Simulation summary

Crystal & Space group & System & Theory & Remark & Result \\
\hline
S$_{2}$Ta$_{3}$ & No. 39 & - & r2SCAN+SOC & The undoped crystal's own electrons and holes change the coefficient by 10 μV/K or more up to 10²⁰ per cm³ at 300 K, up to 10²⁰ at 600 K and up to 10²¹ at 900 K, and the second set's often at heavier doping and lower temperature too. Those values hang on the overlap, and on giving electrons and holes the same relaxation time. r2SCAN can close a real gap. HSE06 gives these bands no gap & undoped thermopower S at 300 K with relaxation time inversely proportional to the DOS -23 μV K⁻¹; undoped thermopower S at 600 K with relaxation time inversely proportional to the DOS -23 μV K⁻¹; undoped thermopower S at 900 K with relaxation time inversely proportional to the DOS -13 μV K⁻¹ \\
CaNiAl9 & P63/mmc & - & DFT-r2SCAN & - & ρλ product along the least favorable axis 17.9 ×10⁻¹⁶ Ω m² \\
CrMoO$_{6}$Sn & No. 102 & - & r2SCAN+U & - & magnitude of the Cr spin magnetic moment with spin-orbit coupling 2.43 μB; magnitude of the Mo spin magnetic moment with spin-orbit coupling 0.63 μB; total spin moment (SOC included) 4.00 μB per formula unit \\
Ca2LuRuO6 & C2/m & - & DFT-r2SCAN & - & effective mass of electrons 0.95 m0 \\
Fe$_{3}$Ni$_{12}$Rh & No. 123 & - & DFT-r2SCAN & - & lowest antisite pair formation energy -0.12 eV \\
Cu$_{2}$GaPt & No. 123 & - & DFT-r2SCAN & - & average volume of copper atoms by Bader partitioning 11.2 Å3; average volume of platinum atoms by Bader partitioning 18.6 Å3; average volume of gallium atoms by Bader partitioning 11.6 Å3 \\
Y8MgC4 & C2/m & - & DFT-r2SCAN & - & formation enthalpy -0.34 eV per atom \\
LaTe$_{2}$Tl & No. 225 & - & r2SCAN+rVV10 & - & formation enthalpy -1.19 eV per atom \\
K$_{3}$NaPa$_{2}$Se$_{6}$ & No. 12 & - & r2SCAN+rVV10 shifted to the HSE06 gap & - & computed absorption onset relative to the band gap 0.06 eV; direct absorption onset at α = 10 μm⁻¹ 4.18 eV; direct contribution to the absorption coefficient at 589 nm 0.00 per μm; limiting efficiency of a 0.5-micrometre-thick solar cell based on the direct absorption spectrum 15.0 % \\
NaPb2LaSnSe5 & P1 & - & DFT-r2SCAN & - & net spin moment 0.00 μB per atom \\
Cr$_{2}$V$_{3}$W$_{3}$ (0 1 0) surface & No. 71 & film 10.7 angstroms in thickness & DFT-HSE06 & - & computed energy gap 0.00 eV \\
As$_{4}$TeY$_{5}$ & No. 71 & - & PET-OMat-S (machine-learned potential) & - & lowest optical-branch frequency at the BZ center (negative for an imaginary mode) 63.60 cm-1 \\
Ca$_{3}$O$_{8}$Ta$_{2}$ & No. 15 & - & r2SCAN shifted to the HSE06 gap & - & index of refraction at 589 nm for light polarized 15° from the c-axis 1.88; n$_{b}$(589 nm) 1.94; index of refraction at 38° to the a-axis for a wavelength of 589 nm 1.94 \\
CI$_{2}$Y$_{2}$ & No. 166 & two-dimensional structure, 2-layer-thick film & HSE06+D3 & - & computed energy gap 1.19 eV \\
SrCo2F6 & P-31m & - & r2SCAN+U & - & hole effective density of states (Nv) at 300 K 1.5e+21 cm⁻³; separation of the two highest valence bands in the VBM spin channel 0.00 eV; separation of the valence-band edges of the two spin channels 0.69 eV \\
F$_{12}$Rb$_{6}$Rh & No. 2 & - & DFT-r2SCAN & - & energy above the convex hull 26 meV/atom; cohesive energy of the solid 3.47 eV per atom; theoretical density 3.89 g cm⁻³ \\